First-principles data

PBE+U predicts that TaNb3V4O20 (Pm) has a volume of the conventional unit cell of 483.6 Å³ and a number of atoms in the cell of 28. MACE-MPA-0 (machine-learned potential) gives ordered Hf0.4Zr0.6O2 (#139) a volume of the conventional unit cell (30 atoms) of 336.5 Å³. r²SCAN+rVV10 predicts that Ba4As2IBr (#10) has a volume of the conventional unit cell (8 atoms) of 318.1 Å³ and a volume per atom of 39.76 Å³. PBEsol gives ordered ZrSi0.5Ge0.5 (#47) a volume of the conventional unit cell (4 atoms) of 72.54 Å³. r2SCAN gives Au2ScRuO6 (Pmma) a volume of the conventional unit cell (Z = 2) of 251.0 Å³. PET-OMat-S+D3(BJ) (machine-learned potential) gives CsAgS3 (#15) a volume of the conventional unit cell (Z = 4) of 542.6 Å³. HSE06 gives U3Si (#139) a volume of the conventional unit cell (Z = 4) of 297.2 Å³. HSE06 predicts that TlVO3 (#57) has a volume of the conventional unit cell (Z = 4) of 351.8 Å³.